Computed values

Formula; Symmetry; System; Functional; Remark; Result; experiment
MgHfZnSn; Pmmm; -; r2SCAN meta-GGA; -; "minimum Hf–Sn interatomic distance 2.98 Å; minimum Mg–Zn interatomic distance 2.98 Å"; -
kagome-staircase Mn3V2O8; -; -; r2SCAN+U; -; heat of formation -2.3 eV atom⁻¹; -
cinnabar-type HgO; -; -; r2SCAN+D3(BJ); -; theoretical density 11.09 g/cm^3; density = 11.14 g/cm³ (trigonal)
Y2MnCrO6; P21/c; -; r2SCAN+U and HSE06; -; "high-frequency relative permittivity 4.76; lattice contribution to the permittivity ε_latt 12.8; refraction index 2.18; birefringence δ 0.066; electronic zero-frequency reflectivity R(0) 0.138; electronic contribution to the polarizability 14.7 Å³ per formula unit"; -
La3Se5; P63/mcm; -; r2SCAN+rVV10; -; "ħω_p 2.98 eV; r.m.s. Fermi speed 12.5 ×10⁵ m/s; ρλ 68.9 ×10⁻¹⁶ Ω m²; smallest principal plasma frequency 0.18 eV; maximum Drude plasma frequency 5.16 eV; product of bulk resistivity and mean free path (ρ0λ) along the optimal axis 23.0 ×10⁻¹⁶ Ω m²"; -
Ni3Zn3Al; R-3m; -; PET-OMat-S (machine-learned potential); without LO-TO splitting; highest phonon wavenumber at q = 0 (without LO–TO splitting) 333 cm⁻¹; -
NdCu4Au; F-43m; -; r2SCAN meta-GGA; -; "C_abs/V of a small sphere in water (400–700 nm) 14 μm²/μm³; C_abs/V of a small sphere in water (700–1350 nm) 9.5 μm²/μm³"; -
Ti3Ta2Ge3; P63/mcm; -; r2SCAN meta-GGA; -; cell volume per atom 17 A^3/atom; -
TlPb2OsO6; P21/c; -; r2SCAN meta-GGA; -; magnetic moment 0.1 μB/atom; -
VW2; I4/mmm; applied [001]–[110] shear of +3%; GGA-PBEsol; -; lowest zone-centre optic mode frequency (negative when imaginary) 165.2 cm⁻¹; -
KCdIn6; P4/mmm; -; r2SCAN meta-GGA; -; "average Bader volume of K 22.9 Å³; average Bader volume of Cd 24.4 Å³; average Bader volume of In 31.3 Å³"; -
Ca5V3O12F; P-1; at 300 K; r2SCAN meta-GGA; -; "κL,a 1.2 W m⁻¹ K⁻¹; lattice thermal conductivity along the b axis 1.1 W m⁻¹ K⁻¹; κph ∥ c 1.2 W m⁻¹ K⁻¹"; -
Y2InGe2; P4/mbm; -; r2SCAN meta-GGA; -; cell volume per atom 23 A^3/atom; -
Mg2PdF8; C2/m; -; r2SCAN meta-GGA; -; bulk modulus B 78 GPa; -
AgSn2As3; Cc; -; HSE06+SOC; -; "lowest principal conductivity over scattering time at room temperature without doping 0.28 ×10¹⁸ per Ω m s; lowest principal conductivity over scattering time at 600 K without doping 1.3 ×10¹⁸ per Ω m s; lowest principal conductivity over scattering time at 900 K without doping 2.9 ×10¹⁸ per Ω m s"; -
orthorhombic ZnSiN2; Pna21; point defect C(N), 4a site at (0.11, 0.15, 0.41); r2SCAN with HSE06 band edges; -; "zero-phonon energy for electron capture at a centre of charge 0 2.99 eV; E_rel (e⁻ capture at q = 0) 0.61 eV; average phonon energy ⟨ħω⟩ for electron trapping at a defect of charge 0 77 meV; Huang–Rhys factor S (lower bound, electron capture, q = 0) 8.0; classical CC-diagram barrier to nonradiative electron trapping by a defect of charge 0 2.30 eV; PL band maximum ħω_max for radiative capture of a CBM electron in charge state 0 2.38 eV"; -
(0001) Li5In4 surface; P-3m1; Li-terminated, with In beneath; r2SCAN meta-GGA; -; work function Φ 2.9 eV; -
RuPtNiAl3; P4mm; point defect Pb(Pt), 1 in every 4 substituted; r2SCAN+SOC; -; electronic density of states near the Fermi level (within about 0.4 eV) 0.354 states/eV per atom; -
Mn2TiO6; P1; -; r2SCAN meta-GGA; -; cell volume per atom 10 A^3/atom; -
LiCu5Al6Te12; P2221; -; r2SCAN meta-GGA; -; cell volume per atom 28 A^3/atom; -
ordered Hf0.25Zr0.75N; Pm-3m; -; r2SCAN meta-GGA; -; "total DOS at the Fermi energy calculated with SOC 0.32 per eV per atom; cohesive energy including spin-orbit coupling 7.16 eV atom⁻¹"; -
AcCl3; P63/m; point defect Ac(i); r2SCAN+rVV10 with HSE06 band edges; -; photoluminescence linewidth at room temperature for recombination of a valence-band hole with the defect in charge state +2 0.42 eV; -
tetragonal ThOS(001)/cubic Ge(110) junction, fit 2; -; -; r2SCAN+rVV10; -; "interface separation energy 0.670 J/m²; shortest distance across the interface 2.44 Å; interface dipole potential 0.341 eV"; -
Ag8Sb5As3S16; P1; -; r2SCAN shifted to the HSE06 gap; -; "calculated energy difference ΔE (absorption onset minus band gap) 0.07 eV; direct absorption onset at α = 10 μm⁻¹ 2.51 eV; direct absorption coefficient at 589 nm 3.4 per μm; ideal PCE at 0.5 μm absorber thickness (direct transitions only) 23.0 %"; -
barite-type BaBeF4; -; valence-band holes; r2SCAN+SOC; The holes are so heavy that they may hop rather than move in bands, which the calculation assumes; "thermoelectric power at room temperature and a carrier density of 1e+18 cm⁻³ 834 μV/K; thermoelectric power at room temperature and a carrier density of 1e+19 cm⁻³ 636 μV/K; thermoelectric power at room temperature and a carrier density of 1e+20 cm⁻³ 438 μV/K; thermoelectric power at room temperature and a carrier density of 1e+21 cm⁻³ 244 μV/K"; -
C6H11N2O4P; C2221; -; r2SCAN+rVV10; -; heat of formation -0.5 eV atom⁻¹; -
tetragonal SrO2(001) grown on orthorhombic LiC(011); -; -; r2SCAN+rVV10 with HSE06 band edges; -; "band offset VBM(SrO2) − VBM(LiC) 0.27 eV; band offset CBM(SrO2) − CBM(LiC) 0.33 eV"; -
CuPd2Te4; C2/m; -; r2SCAN meta-GGA; -; "number of 5p electrons per tellurium atom in filled states 4.2; Te 5p-band center vs. EF (occupied states) -3.58 eV"; -
Cd2Zn2Te3Se; C2; -; r2SCAN and r2SCAN+rVV10; signs depend on the cell's orientation; "r32 (electronic contribution) -3.12 pm/V; r43 (electronic contribution) -3.12 pm/V; r61 (electronic contribution) 2.84 pm/V; r12 (electronic contribution) 2.90 pm/V; r41 (electronic contribution) -2.21 pm/V; r52 (electronic contribution) -2.25 pm/V"; -
SnZnSe2; Cm; -; GGA-PBEsol; -; "lowest zone-centre optic mode frequency (negative when imaginary) 45.10 cm⁻¹; relative permittivity εr (electronic contribution, averaged over directions) 10.09; static refractive index n(0) averaged over directions 3.176"; -
Cd2ZnWO6; P21/c; +3% shear strain between [001] and [010]; r2SCAN meta-GGA; doubtful; electron effective mass 0.78 m0; -
ordered Mg0.9375Zn0.0625; P-6m2; -; r2SCAN meta-GGA; -; interband ε2 averaged over 800–2500 nm 77; -